[r²SCAN+rVV10] AlAsI4Br2 [P-1]: volume of the conventional unit cell (Z = 2) = 587.4 Å³
[DFT-HSE06] In₂Ag₂TeSe₃ [C2, No. 5]: volume of the conventional unit cell = 474.7 Å³, number of atoms in the cell = 16